Computed values

Calculations on Cu₂ZnGeSeS₃ in Cm, no. 8 with r²SCAN+rVV10 yield a volume of the conventional unit cell (Z = 2) of 304.6 Å³. With r2SCAN, we obtain for Ce₂MgSi₂ in P4/mbm, no. 127 a unit-cell volume (Z = 2) of 240.6 Å³ and a volume per atom of 24.06 Å³. Calculations on Ta₈Ru in I4/mmm, no. 139 with MACE-MPA-0 (machine-learned potential) yield a volume of the conventional unit cell (18 atoms) of 318.6 Å³. With r2SCAN, we obtain for NbSe₂S₂ in C2/m, no. 12 a unit-cell volume (20 atoms) of 529.2 Å³. Calculations on rocksalt AgBr with PBE0 yield a unit cell volume of 197.8 Å³ and a number of formula units Z of 4. With r2SCAN, we obtain for LuAgAs₂ in P4/nmm, no. 129 a unit-cell volume (Z = 2) of 157.8 Å³. With r2SCAN, we obtain for ordered Ta₀.₇₅Nb₀.₂₅ in Fm-3m, no. 225 a cell volume V (16 atoms) of 290.5 Å³. Calculations on CrSi2-type WAl₂ in P6₂22, no. 180 with r2SCAN yield a unit-cell volume of 136.7 Å³, a number of formula units Z of 3 and a volume per atom of 15.19 Å³.